First-principles data

IrUSb (F$\bar{4}$3m) by MACE-MPA-0 (machine-learned potential) => unit cell volume (12 atoms) 280.9 Å³
CaLiN (Pnma) by r2SCAN+rVV10 => unit cell volume (Z = 4) 168.4 Å³